With BLYP+SOC, we obtain for SrMgCu2Si2 (strontium magnesium copper silicide) (P-3m1) (constrained to the SrMgPt2Si2 lattice) an average DOS within approximately ±0.2 eV of the Fermi level of 0.441 states/eV per atom.
With WC, we obtain for the Mg-Cd-Zn compound MgCdZn2 (I4/mmm) (constrained to the MgAuZn2 lattice) an average DOS within approximately ±0.2 eV of the Fermi level of 0.293 states/eV per atom and an average electron speed at the Fermi level of 11.60 10⁵ m/s.
With r²SCAN+SOC, we obtain for Pb2RuTaO6 (lead ruthenium tantalum oxide) (P4/mmm) (pressure: 10 GPa) an average DOS within approximately ±0.2 eV of the Fermi level of 0.207 states/eV per atom, a largest atomic spin magnetic moment of 0.769 Bohr magnetons and a maximum on-site orbital magnetic moment (absolute value) of 0.025 Bohr magnetons.
Calculations on V2ReS4Se2 (P3m1) with r²SCAN+D3(BJ) yield an average DOS within approximately ±0.2 eV of the Fermi level of 0.461 states/eV per atom, a spin polarisation in the vicinity of the Fermi level of -22.87 % and a largest atomic spin magnetic moment of 0.968 Bohr magnetons.
Calculations on the Ti-Ni-Pb compound TiNi6Pb (P4/mmm) with r²SCAN+rVV10 yield an average DOS within approximately ±0.2 eV of the Fermi level of 0.445 states/eV per atom.
Calculations on the Pt-Cd-Cu compound Pt2CdCu (P4mm) (constrained to the Pt2AuCu lattice) with r²SCAN-L yield an average DOS within approximately ±0.2 eV of the Fermi level of 0.467 states/eV per atom and an average electron speed at the Fermi level of 7.155 10⁵ m/s.
Calculations on the Sc-Zr-Mg compound Sc2ZrMg (Pmm2) with PBEsol yield an average DOS within approximately ±0.2 eV of the Fermi level of 1.381 states/eV per atom, an average electron speed at the Fermi level of 1.995 10⁵ m/s, a polycrystalline shear modulus in the Voigt-Reuss-Hill approximation of 29.91 GPa, an aggregate Young's modulus Y (VRH) of 76.91 GPa, a direction-averaged Drude plasma frequency of 2.840 eV and a direction-averaged ρλ of 14.61 10⁻¹⁶ Ω m².
With r2SCAN, we obtain for V3FeAl2C2 (P3m1) (-1% biaxial strain in the (0001) plane) an average DOS within approximately ±0.2 eV of the Fermi level of 0.430 states/eV per atom, a spin polarisation in the vicinity of the Fermi level of -25.88 %, a largest atomic spin magnetic moment of 1.872 Bohr magnetons, an energy relative to the unstrained structure of 2.735 meV atom⁻¹ and an average in-plane stress (tensile positive) of -3.692 GPa.
With SCAN, we obtain for Ni3Si (Pm-3m) an average DOS within approximately ±0.2 eV of the Fermi level of 0.532 states/eV per atom and an average electron speed at the Fermi level of 1.584 10⁵ m/s.
With SOGGA, we obtain for Ti2Al3 (Fdd2) an average DOS within approximately ±0.2 eV of the Fermi level of 0.591 states/eV per atom.
Calculations on Ta2WCO2 (Amm2) (constrained to the Ta2WCN2 lattice) with SCAN yield an average DOS within approximately ±0.2 eV of the Fermi level of 0.509 states/eV per atom.
With PBEsol, we obtain for the Y-Pt-Pd compound Y2Pt3Pd3 (Pmmm) (biaxial ε∥ = +1%, (001) plane) an average DOS within approximately ±0.2 eV of the Fermi level of 0.734 states/eV per atom, an energy relative to the unstrained structure of 1.874 meV atom⁻¹ and an average in-plane stress (tensile positive) of 1.909 GPa.